First-principles data

At the r2SCAN level, anhydrite-type NaClO4 shows an absolute value of eQV_zz/h at the chlorine nucleus of 1.36 MHz and a frequency of the uppermost Cl NQR line of 0.715 MHz.
According to r2SCAN, Zr3Ni2CuAl3 (space group P-62m, #189) has an absolute value of eQV_zz/h at the nickel nucleus of 11.4 MHz, a frequency of the uppermost Ni NQR line of 5.70 MHz, a principal EFG component Vzz at the Cu site of 1.40 ×10²¹ V/m², an EFG asymmetry (Cu) of 0.00, an absolute value of eQV_zz/h at the copper nucleus of 7.45 MHz and a frequency of the uppermost Cu NQR line of 3.73 MHz.